{"formula": "delafossite AgAlO2", "sg": "R-3m", "case": "electrons", "xc": "r²SCAN+SOC", "Seebeck coefficient at 600 K (doping 1e+18 per cm³) [μV/K]": -533, "Seebeck coefficient at 600 K (doping 1e+19 per cm³) [μV/K]": -337, "Seebeck coefficient at 600 K (doping 1e+20 per cm³) [μV/K]": -157, "Seebeck coefficient at 600 K (doping 1e+21 per cm³) [μV/K]": -49}
{"formula": "SrYAl3O7", "sg": "Cmm2, #35", "case": "conduction electrons", "xc": "HSE06+SOC", "Seebeck coefficient at 600 K (doping 1e+18 per cm³) [μV/K]": -483, "Seebeck coefficient at 600 K (doping 1e+19 per cm³) [μV/K]": -288, "Seebeck coefficient at 600 K (doping 1e+20 per cm³) [μV/K]": -116}
{"formula": "BaH2TeO2F4", "sg": "Pmn21", "case": "holes", "xc": "HSE06+SOC", "remark": "The holes are so heavy that they may hop rather than move in bands, which the calculation assumes", "Seebeck coefficient at 600 K (doping 1e+18 per cm³) [μV/K]": 859, "Seebeck coefficient at 600 K (doping 1e+19 per cm³) [μV/K]": 661, "Seebeck coefficient at 600 K (doping 1e+20 per cm³) [μV/K]": 462, "Seebeck coefficient at 600 K (doping 1e+21 per cm³) [μV/K]": 262}
{"formula": "In2Te2S", "sg": "I41md, #109", "case": "conduction electrons", "xc": "r²SCAN+SOC", "Seebeck coefficient at 600 K (doping 1e+18 per cm³) [μV/K]": -627, "Seebeck coefficient at 600 K (doping 1e+19 per cm³) [μV/K]": -432, "Seebeck coefficient at 600 K (doping 1e+20 per cm³) [μV/K]": -252, "Seebeck coefficient at 600 K (doping 1e+21 per cm³) [μV/K]": -95}
{"formula": "BaYCuSeS2", "sg": "Cmcm", "case": "holes", "xc": "HSE06+SOC", "Seebeck coefficient at 600 K (doping 1e+18 per cm³) [μV/K]": 602, "Seebeck coefficient at 600 K (doping 1e+19 per cm³) [μV/K]": 406, "Seebeck coefficient at 600 K (doping 1e+20 per cm³) [μV/K]": 227, "Seebeck coefficient at 600 K (doping 1e+21 per cm³) [μV/K]": 90}
{"formula": "SnC2O4", "sg": "C2/c, #15", "case": "valence-band holes", "xc": "HSE06+SOC", "Seebeck coefficient at 600 K (doping 1e+18 per cm³) [μV/K]": 800, "Seebeck coefficient at 600 K (doping 1e+19 per cm³) [μV/K]": 601, "Seebeck coefficient at 600 K (doping 1e+20 per cm³) [μV/K]": 402, "Seebeck coefficient at 600 K (doping 1e+21 per cm³) [μV/K]": 201}
{"formula": "Ba5B4O10F2", "sg": "C2/c, #15", "case": "conduction electrons", "xc": "HSE06+SOC", "Seebeck coefficient at 600 K (doping 1e+18 per cm³) [μV/K]": -563, "Seebeck coefficient at 600 K (doping 1e+19 per cm³) [μV/K]": -367, "Seebeck coefficient at 600 K (doping 1e+20 per cm³) [μV/K]": -192, "Seebeck coefficient at 600 K (doping 1e+21 per cm³) [μV/K]": -49}
{"formula": "BeSe", "sg": "P42/mnm, #136", "case": "conduction electrons", "xc": "r²SCAN+SOC", "Seebeck coefficient at 600 K (doping 1e+18 per cm³) [μV/K]": -541, "Seebeck coefficient at 600 K (doping 1e+19 per cm³) [μV/K]": -344, "Seebeck coefficient at 600 K (doping 1e+20 per cm³) [μV/K]": -161, "Seebeck coefficient at 600 K (doping 1e+21 per cm³) [μV/K]": -62}
{"formula": "GeSi2As3", "sg": "C2/m, #12", "case": "valence-band holes", "xc": "r²SCAN+SOC", "remark": "The undoped crystal's own electrons and holes change the coefficient by 10 μV/K or more up to 10¹⁸ per cm³ at 900 K, and the second set's often at heavier doping and lower temperature too. Those values hang on the gap, and on giving electrons and holes the same relaxation time. r2SCAN usually makes a gap too narrow. HSE06 gives these bands a gap of 1.24 eV", "Seebeck coefficient at 600 K (doping 1e+18 per cm³) [μV/K]": 590, "Seebeck coefficient at 600 K (doping 1e+19 per cm³) [μV/K]": 392, "Seebeck coefficient at 600 K (doping 1e+20 per cm³) [μV/K]": 195, "Seebeck coefficient at 600 K (doping 1e+21 per cm³) [μV/K]": 37}
{"formula": "Sc2Te3", "sg": "P-31c, #163", "case": "valence-band holes", "xc": "r²SCAN+SOC", "remark": "The undoped crystal's own electrons and holes change the coefficient by 10 μV/K or more up to 10¹⁸ per cm³ at 300 K, up to 10¹⁹ at 600 K and up to 10²⁰ at 900 K, and the second set's often at heavier doping and lower temperature too. Those values hang on the gap, and on giving electrons and holes the same relaxation time. r2SCAN usually makes a gap too narrow. HSE06 gives these bands a gap of 0.54 eV", "Seebeck coefficient at 600 K (doping 1e+18 per cm³) [μV/K]": 140, "Seebeck coefficient at 600 K (doping 1e+19 per cm³) [μV/K]": 167, "Seebeck coefficient at 600 K (doping 1e+20 per cm³) [μV/K]": 101}
{"formula": "arsenopyrite-type FeAsSe", "case": "valence-band holes", "xc": "r²SCAN+SOC", "remark": "The undoped crystal's own electrons and holes change the coefficient by 10 μV/K or more up to 10¹⁹ per cm³ at 600 K and up to 10²⁰ at 900 K, and the second set's often at heavier doping and lower temperature too. Those values, of which some even have their sign reversed, hang on the gap, and on giving electrons and holes the same relaxation time. r2SCAN usually makes a gap too narrow", "Seebeck coefficient at 600 K (doping 1e+18 per cm³) [μV/K]": 82, "Seebeck coefficient at 600 K (doping 1e+19 per cm³) [μV/K]": 489, "Seebeck coefficient at 600 K (doping 1e+20 per cm³) [μV/K]": 383, "Seebeck coefficient at 600 K (doping 1e+21 per cm³) [μV/K]": 198}
{"formula": "Na2SeO4", "sg": "Fddd, #70", "case": "valence-band holes", "xc": "r²SCAN+SOC", "remark": "The holes are so heavy that they may hop rather than move in bands, which the calculation assumes", "Seebeck coefficient at 600 K (doping 1e+18 per cm³) [μV/K]": 821, "Seebeck coefficient at 600 K (doping 1e+19 per cm³) [μV/K]": 623, "Seebeck coefficient at 600 K (doping 1e+20 per cm³) [μV/K]": 424, "Seebeck coefficient at 600 K (doping 1e+21 per cm³) [μV/K]": 224}